{"formula": "VCo₈", "sg": "I4/mmm, #139", "xc": "PBEsol+DMFT", "electronic specific heat coefficient [mJ/(mol K²)]": 78.894}